Simulation summary

With HSE06, we obtain for Ni3Mn2W(PO4)6 (P1) a maximum absolute local magnetic moment on Mn (atomic-sphere integration) of 4.24 μ_B, a maximum absolute local magnetic moment on Ni (atomic-sphere integration) of 1.74 μ_B and a maximum absolute local magnetic moment on O (atomic-sphere integration) of 0.16 μ_B.

With r2SCAN, we obtain for CaZn3Ga2 (Immm) a Drude plasma frequency of 4.43 eV, an RMS Fermi velocity of 7.79 ×10⁵ m/s, a product of resistivity and mean free path of 20.4 ×10⁻¹⁶ Ω m², a minimum unscreened plasma frequency of 3.99 eV, a highest plasma frequency ω_p in any direction of 5.12 eV and a resistivity scaling figure of merit ρλ for the best axis of 15.1 ×10⁻¹⁶ Ω m².

With r2SCAN, we obtain for AuRhS2 (P63/mmc) a volume per atom of 19.0 Å³/atom.

With r²SCAN+U+rVV10, we obtain for Mo2OCl8 (C2/m) an energy above the hull (EAH) of 50 meV/atom and a density of 2.89 g/cc.